r2SCAN predicts that MgHfIn₂ in #123 has an average imaginary part of the interband relative permittivity (800–2500 nm) of 19.
r2SCAN predicts that Tm₂Mo₃Si₄ in #14 has an average imaginary part of the interband relative permittivity (800–2500 nm) of 34.
r2SCAN gives Sc₃Ag₄Ge₂Si₂ in #71 an average imaginary part of the interband relative permittivity (800–2500 nm) of 19.
r2SCAN gives D0a TaNi₃ an average imaginary part of the interband relative permittivity (800–2500 nm) of 32.
r2SCAN gives Mg₂Ir₅AlP₂ in #127 an average imaginary part of the interband relative permittivity (800–2500 nm) of 28.
r2SCAN predicts that TaRh₉Sn₂ in #123 has an average imaginary part of the interband relative permittivity (800–2500 nm) of 51.
r2SCAN predicts that Nb₁₂Ga₃Sn in #47 has an average imaginary part of the interband relative permittivity (800–2500 nm) of 48.
r2SCAN gives Rh₂InSn in #123 an average imaginary part of the interband relative permittivity (800–2500 nm) of 15.
r2SCAN gives YCu3P2 in C2/m an average imaginary part of the interband relative permittivity (800–2500 nm) of 15.
r2SCAN gives Hf₂NiCu₃In₂ in #156 an average imaginary part of the interband relative permittivity (800–2500 nm) of 27.
r2SCAN predicts that Sr₄IrGa₃ in #25 has an average imaginary part of the interband relative permittivity (800–2500 nm) of 26.
r2SCAN gives Pd₂CuZn₅ in #139 an average imaginary part of the interband relative permittivity (800–2500 nm) of 22.